r²SCAN run on La3Ni2Ir7 [R-3m, #166] finished: bulk modulus = 196 GPa
MACE-MPA-0 (machine-learned potential) run on Rb2CuCl3 [I4/mmm, #139] finished: bulk modulus = 13 GPa